YScS3 (Pnma) was studied in r2SCAN, where its total magnetic moment equals 0.00 μB per formula unit.